Simulation summary

We ran r²SCAN on TaW4Mo in P-3m1 and found that its energy above the hull (EAH) is 9 meV atom⁻¹, its crystal binding energy relative to isolated atoms is 7.65 eV/atom, its total DOS at the Fermi energy is 0.35 per eV per atom, its band-structure Sommerfeld coefficient γ_band is 4.92 mJ/(mol K²), its mass per unit volume is 17.37 g/cc and its formation enthalpy with spin-orbit coupling is -0.075 eV/atom.
We ran r²SCAN on Ca2Pt3Ge5 in Ibam and found that its energy above the hull (EAH) is 3 meV atom⁻¹, its crystal binding energy relative to isolated atoms is 4.80 eV/atom, its total DOS at the Fermi energy is 0.31 per eV per atom, its band-structure Sommerfeld coefficient γ_band is 7.4 mJ/(mol K²), its mass per unit volume is 9.03 g/cc and its formation enthalpy with spin-orbit coupling is -0.723 eV/atom.
When VB3 in Amm2 is calculated with r²SCAN, the energy above the hull (EAH) is 76 meV atom⁻¹, the crystal binding energy relative to isolated atoms is 6.32 eV/atom, the total DOS at the Fermi energy is 0.30 per eV per atom, the band-structure Sommerfeld coefficient γ_band is 2.84 mJ/(mol K²) and the mass per unit volume is 4.63 g/cc.
When NbCoAl2 in P4/mmm is calculated with r²SCAN, the energy above the hull (EAH) is 27 meV atom⁻¹, the crystal binding energy relative to isolated atoms is 5.05 eV/atom, the total DOS at the Fermi energy is 0.39 per eV per atom, the band-structure Sommerfeld coefficient γ_band is 3.68 mJ/(mol K²) and the mass per unit volume is 6.10 g/cc.